First-principles data

compound, space group, method, result
orthorhombic Nd3Ir, Pnma, r²SCAN, density 8.68 g/cm³
cubic TaPtAl, F-43m, r²SCAN, mean electron effective mass 0.18 m_e
monoclinic VSI(10-2) surface, P2_1/m, r²SCAN+rVV10, surface energy 0.3 J/m2
tetragonal TaNiGa2, P4/mmm, AM05, volume 14 Å³/atom